First-principles data

Compound & Theory & Remark & Result \\
\hline
I4$_{1}$/a SrWO$_{4}$(101) on a Fm$\bar{3}$m HfO$_{2}$(110) substrate & r2SCAN+rVV10 & - & work of separation 1.20 J/m²; shortest distance across 2.16 Å; interface dipole -1.08 eV \\
BL Ca(OH)$_{2}$ & r2SCAN+rVV10 & - & work of separation 0.450 J/m²; shear stiffness 30.6 GPa/nm; gap between the layers' outermost nuclei 0.557 Å \\
Fd$\bar{3}$m Si(110) on an I4$_{1}$/amd SrCu$_{2}$O$_{2}$(100) substrate & r2SCAN+rVV10 & - & work of separation 1.45 J/m²; shortest distance across 1.70 Å; interface dipole 1.88 eV \\
P2$_{1}$ Te$_{2}$O$_{5}$(001) on a C2/m MgV$_{2}$O$_{6}$(001) substrate & r2SCAN+rVV10 & - & work of separation 0.95 J/m²; shortest distance across 1.79 Å \\
R3m InSe(0001) on I-42d CuInSe2(101) & r2SCAN+rVV10 & - & work of separation 0.189 J/m²; shortest distance across 3.43 Å; interface dipole 0.00249 eV \\
Fm$\bar{3}$m Au(110) on a Fm$\bar{3}$m Rb$_{2}$SnCl$_{6}$(110) substrate & r2SCAN+rVV10 & this method failed a lab check: work of separation & work of separation 0.292 J/m² \\
Cmc2$_{1}$ Sr$_{2}$Nb$_{2}$O$_{7}$(010) on a F$\bar{4}$3m GaAs(110) substrate & r2SCAN+rVV10 & - & work of separation 0.820 J/m²; shortest distance across 2.08 Å; interface dipole -1.38 eV \\
Pm-3m Ca3PN(110) on P4/nmm Bi2OS2(001) & r2SCAN+rVV10 & - & work of separation 0.77 J/m²; shortest distance across 2.80 Å \\
P4$_{1}$2$_{1}$2 SiO$_{2}$(101) on a P$\bar{3}$m1 Ba$_{5}$Ta$_{4}$O$_{15}$(0001) substrate & r2SCAN+rVV10 & - & work of separation 0.39 J/m²; shortest distance across 2.51 Å; interface dipole 2.08 eV \\
Pnma GeS(100) on a C2/m Y$_{2}$Si$_{2}$O$_{7}$(010) substrate & r2SCAN+rVV10 & - & work of separation 0.86 J/m²; shortest distance across 1.90 Å; interface dipole 1.92 eV \\
Pbcm CaNb$_{2}$O$_{4}$(100) on a Fm$\bar{3}$m CaSe(100) substrate & r2SCAN+rVV10 & - & work of separation 0.560 J/m²; shortest distance across 2.92 Å; interface dipole 1.08 eV \\
Fd$\bar{3}$m MgAl$_{2}$O$_{4}$(110) on a P$\bar{4}$m2 AlInP$_{2}$(112) [zincblende (110)] substrate & r2SCAN+rVV10 & - & work of separation 1.44 J/m²; shortest distance across 1.80 Å; interface dipole -1.14 eV \\
F$\bar{4}$3m CdS(110) on a Pm$\bar{3}$m KMnF$_{3}$(110) substrate, fit 2 & r2SCAN+rVV10 & - & work of separation 0.769 J/m²; shortest distance across 2.39 Å; interface dipole 0.343 eV \\
I4/mcm Mo5Si3(110) on F-43m InP(110) & r2SCAN+rVV10 & this method failed a lab check: work of separation & work of separation 2.49 J/m² \\
Im$\bar{3}$m Cr(110) on a R$\bar{3}$m RbTbSe$_{2}$(10$\bar{1}$4) substrate & r2SCAN+rVV10 & this method failed a lab check: work of separation & work of separation 1.34 J/m² \\
P6$_{3}$/mmc Co(0001) on a P6$_{3}$/mmc Cd(0001) substrate & r2SCAN+rVV10 & - & work of separation 2.06 J/m²; shortest distance across 2.60 Å; contact potential 0.976 eV \\
Cmcm ScGe(010) on a Fm$\bar{3}$m Al(110) substrate & r2SCAN+rVV10 & - & work of separation 2.02 J/m²; shortest distance across 2.55 Å; contact potential -1.38 eV \\
Fm$\bar{3}$m Ag(111) on a Pnma SrZnO$_{2}$(001) substrate & r2SCAN+rVV10 & this method failed a lab check: work of separation & work of separation 1.09 J/m² \\
P42/mnm TiO2(110) on F-43m YPtSb(110) & r2SCAN+rVV10 & - & work of separation 1.43 J/m²; shortest distance across 2.12 Å; interface dipole 1.30 eV \\
Pm$\bar{3}$n Nb$_{3}$Au(111) on an I4/mcm SrS$_{2}$(100) substrate & r2SCAN+rVV10 & this method failed a lab check: work of separation & work of separation 3.49 J/m² \\
Fddd SrN$_{6}$(113) on a Pnnm CaBr$_{2}$(110) substrate & r2SCAN+rVV10 & - & work of separation 0.36 J/m²; shortest distance across 2.43 Å; interface dipole -0.99 eV \\
Fm$\bar{3}$m HfN(100) on a P6$_{3}$mc BeO(11$\bar{2}$0) substrate & r2SCAN+rVV10 & this method failed a lab check: work of separation & work of separation 2.67 J/m² \\
P4/mmm TiAl(101) on P42/mnm Bi2MgO6(101) & r2SCAN+rVV10 & this method failed a lab check: work of separation & work of separation 7.88 J/m² \\
Fm$\bar{3}$m CrN(100) on a F$\bar{4}$3m CdS(100) substrate & r2SCAN+rVV10 & - & work of separation 0.98 J/m²; shortest distance across 2.27 Å; interface dipole -0.05 eV \\
Pm$\bar{3}$m YZn(111) on a Fm$\bar{3}$m CaF$_{2}$(111) substrate & r2SCAN+rVV10 & this method failed a lab check: work of separation & work of separation 0.617 J/m² \\
Fm$\bar{3}$m ZrO$_{2}$(111) on a Cmc2$_{1}$ K$_{2}$S$_{3}$(110) substrate & r2SCAN+rVV10 & - & work of separation 0.52 J/m²; shortest distance across 2.72 Å; interface dipole 1.03 eV \\
P$\bar{3}$m1 ZrSe$_{2}$(0001) on an I$\bar{4}$2d AgGaS$_{2}$(110) substrate & r2SCAN+rVV10 & - & work of separation 0.23 J/m²; shortest distance across 3.29 Å; interface dipole 0.04 eV \\
rhombohedral barium hexafluorostannate (01$\bar{1}$2)/orthorhombic phosphorus pentoxide (100) junction & r2SCAN+rVV10 & - & work of separation 0.418 J/m²; shortest distance across 2.63 Å; interface dipole -0.0777 eV \\
Fm$\bar{3}$m LaTe(100) on a P6$_{3}$mc CdS(10$\bar{1}$0) substrate & r2SCAN+rVV10 & this method failed a lab check: work of separation & work of separation 0.896 J/m² \\
Im-3m Mo(110) on Pnma SrSnO3(010), fit 3 & r2SCAN+rVV10 & this method failed a lab check: work of separation & work of separation 3.31 J/m² \\
P6$_{3}$/mmc MoSe$_{2}$(0001) on a Cmc2$_{1}$ BaMgF$_{4}$(010) substrate & r2SCAN+rVV10 & - & work of separation 0.30 J/m²; shortest distance across 3.08 Å; interface dipole 0.11 eV \\
Pnnm CaBr$_{2}$(100) on an I4$_{1}$/amd HfSiO$_{4}$(101) substrate, fit 2 & r2SCAN+rVV10 & - & work of separation 1.22 J/m²; shortest distance across 2.35 Å; interface dipole 3.25 eV \\